DFT results

L12 YAl3 [Pm-3m] by optB88-vdW → volume of the conventional unit cell 78.61 Å³, number of atoms in the cell 4
strontium zirconium selenide [Pnma] by HSEsol → volume of the conventional unit cell 502.4 Å³, number of formula units Z 4
Ag4TiTe4 [I-42m] by r2SCAN meta-GGA → volume of the conventional unit cell (18 atoms) 529.0 Å³, volume per atom 29.39 Å³
CO₃Yb [Pmmn] by r2SCAN meta-GGA → volume of the conventional unit cell (10 atoms) 105.0 Å³, volume per atom 10.50 Å³
MoNbS₄ [Cm] by r²SCAN+D3(BJ) → volume of the conventional unit cell 221.1 Å³, number of atoms in the cell 12
Mo₂V₇ [C2/m] by r²SCAN+rVV10 → volume of the conventional unit cell (18 atoms) 245.7 Å³
BiIn₈Mg₂ [P4/mmm] by r2SCAN meta-GGA → volume of the conventional unit cell (11 atoms) 290.5 Å³
Hf2Ni21B6 [Fm-3m] by r2SCAN meta-GGA → volume of the conventional unit cell 1147 Å³, number of atoms in the cell 116
Ba₉K₄Na₁₄O₁₈ [C2/m] by r²SCAN+rVV10 → volume of the conventional unit cell (90 atoms) 1586 Å³
ordered HfS₁.₅Te₀.₅ [P3m1] by r²SCAN+D3(BJ) → volume of the conventional unit cell 146.0 Å³, number of atoms in the cell 6
cubic hafnium(IV) oxide [Fm3̄m] by DFT (PBEsol) → volume of the conventional unit cell 128.5 Å³, number of atoms in the cell 12, volume per atom 10.71 Å³
cubic strontium tin oxide by PET-OMat-S+D3(BJ) (machine-learned potential) → volume of the conventional unit cell 68.27 Å³, number of atoms in the cell 5
yttrium hexaboride [Pm3̄m] by r2SCAN meta-GGA → volume of the conventional unit cell 68.53 Å³, number of atoms in the cell 7, volume per atom 9.790 Å³
AgCuLiPS₄ [Aem2] by HSE06 hybrid DFT → volume of the conventional unit cell (Z = 4) 630.3 Å³
AlC₂Mo₂Ti MAX phase by LAK → volume of the conventional unit cell (Z = 2) 148.6 Å³
InSb [P4/nmm] by optB88-vdW → volume of the conventional unit cell (4 atoms) 114.8 Å³, volume per atom 28.71 Å³
AlCsSe₃ [Cc] by B3LYP → volume of the conventional unit cell 757.6 Å³, number of formula units Z 4
AgMgSc₄ [P4/mmm] by DFT (PBEsol) → volume of the conventional unit cell 133.0 Å³, number of atoms in the cell 6
CaO₆PbTi₂ [P4/mmm] by DFT (PBEsol) → volume of the conventional unit cell 117.1 Å³, number of atoms in the cell 10, volume per atom 11.71 Å³
As₄Rh [P2₁/c] by r²SCAN+rVV10 → volume of the conventional unit cell (Z = 2) 188.6 Å³
MoRu [P6̄m2] by DFT-LDA → volume of the conventional unit cell (Z = 1) 28.24 Å³
L12 ScPt3 [Pm-3m] by DFT (PBEsol) → volume of the conventional unit cell (4 atoms) 61.68 Å³, volume per atom 15.42 Å³
Fe2Rh5Pt5 [C2/m] by r2SCAN meta-GGA → volume of the conventional unit cell 341.3 Å³, number of formula units Z 2, volume per atom 14.22 Å³
GeSi3O8 [Cmmm] by RPBE → volume of the conventional unit cell 208.0 Å³, number of atoms in the cell 24